DFT results

* Al2InPAs2 (space group #71): vdW-DF3-opt2 conventional cell volume 231.7 Å³, number of formula units Z 2, volume per atom 19.31 Å³